Mg5ZrPd4 in P4/mmm
functional: r²SCAN
zz component of the Zr electric-field-gradient tensor in its principal axis system: 3.46 ×10²¹ V/m²
EFG asymmetry parameter η at the Zr site: 0.81
absolute value of the nuclear quadrupole coupling constant of zirconium: 14.7 MHz
max. NQR freq. (Zr): 4.01 MHz

La4MnOSe6 in P63mc
functional: r²SCAN
average La Bader charge: 1.91 e
average Mn Bader charge: 1.12 e
average O Bader charge: -1.38 e
average Se Bader charge: -1.23 e

CoP2 in P21/c
functional: HSE06 + SOC
Seebeck coefficient S of the undoped material at 600 K: 191 μV K⁻¹
Seebeck coefficient S of the undoped material at 900 K: 125 μV K⁻¹

YNbAsO in P4/nmm, (100) surface, 9.8 Å film
functional: HSE
theoretical band gap: 0.00 eV

Sc2Ir5B4 in Fmmm
functional: r²SCAN
mean atomic volume: 13.1 Å^3/atom

SrAg2S2 in P-3m1, n-type carriers
functional: HSE06 + SOC
thermopower at 600 K for a doping level of 1e+18 cm⁻³: -386 μV K⁻¹
thermopower at 600 K for a doping level of 1e+19 cm⁻³: -198 μV K⁻¹
thermopower at 600 K for a doping level of 1e+20 cm⁻³: -65 μV K⁻¹

Yb(BH4)2 in P42/m
functional: r²SCAN
m_n* parallel to the (001) plane: 0.82 mₑ
effective electron mass in the c direction: 0.49 mₑ

Na4ScRh3O8 in R-3m
functional: r2SCAN shifted to the HSE06 gap
direct-transition absorption onset at α = 1 × 10⁴ cm⁻¹: 3.42 eV
theoretical energy difference ΔE (absorption onset minus band gap): 0.26 eV
direct-transition absorption onset at α = 10 × 10⁴ cm⁻¹: 3.74 eV
direct-transition absorption coefficient α(589 nm): 0.00 per μm
photovoltaic efficiency limit of a 0.5 μm film from direct optical transitions: 1.7 %

BaPdSnSb in Cmcm
functional: r2SCAN+rVV10
average Ba Bader charge: 1.27 e
average Pd Bader charge: -0.85 e
average Sn Bader charge: 0.18 e
average Sb Bader charge: -0.59 e

tetragonal double perovskite Cs2AgAuCl6
functional: GGA-PBEsol
theoretical lowest direct bandgap: 0.570 eV

Ba3(BO3)(PO4) in P63mc, n-type carriers
functional: r2SCAN + SOC
thermopower at 300 K for a doping level of 1e+18 cm⁻³: -449 μV K⁻¹
thermopower at 300 K for a doping level of 1e+19 cm⁻³: -256 μV K⁻¹
thermopower at 300 K for a doping level of 1e+20 cm⁻³: -91 μV K⁻¹
thermopower at 300 K for a doping level of 1e+21 cm⁻³: -16 μV K⁻¹

TbNiGa2 in Cmcm
functional: r²SCAN
ε_2 at 0.5 eV excluding the intraband (Drude) term: 41
ε_2 at 0.75 eV excluding the intraband (Drude) term: 30
ε_2 at 1 eV excluding the intraband (Drude) term: 22
ε_2 at 1.25 eV excluding the intraband (Drude) term: 23
ε_2 at 1.5 eV excluding the intraband (Drude) term: 31
ε_2 at 2 eV excluding the intraband (Drude) term: 19